Computed values

- Hf3Sc2Li2N6 (space group R-3m): r²SCAN net magnetic moment 0.00 μB per formula unit